Calculated properties

| Compound | Space group | Case | Method | Formation energy per atom [eV atom⁻¹] |
|---|---|---|---|---|
| ZnCd3S3Te | P3m1 | - | GGA-PBEsol | -0.5 |
| CuRhSr3 | P2_1/m | - | r2SCAN meta-GGA | -0.1 |
| ZnCdMg2O4 | P-4m2 | - | rMS-RPBEl | -1.8 |
| SnCuLaS3 | P2_1/m | - | r2SCAN meta-GGA | -1.2 |
| ZrV2S4 | Cm | - | r2SCAN meta-GGA | -1.5 |
| TiZr2S6 | C2/m | - | r²SCAN+rVV10 | -1.7 |
| ScMn3P3 | P21/m | - | r²SCAN+rVV10 | -0.7 |
| AuAgLi2P4 | P1 | 2:2 superlattice | MACE-MPA-0 (machine-learned potential) | -0.3 |
| CdAg5Ba | I-4m2 | - | r2SCAN meta-GGA | -0.2 |
| CsLaSi2O6 | P4/mmm | - | SevenNet-0 (machine-learned potential) | -2.3 |
| weberite GaMnNa2F7 | - | - | r²SCAN+U | -3.0 |
| InMgLiO3 | Imm2 | - | MACE-MPA-0+D3(BJ) (machine-learned potential) | -2.3 |
| GaAuBa2 | P2_1/m | - | r2SCAN meta-GGA | -0.6 |
| HfSSe | P3m1 | - | r²SCAN+D3(BJ) | -1.7 |
| ZnCdMgTe3 | P6_3mc | - | GGA-PBEsol | -0.5 |
| CuTaMg2 | I4/mmm | - | GGA-PBEsol | 0.3 |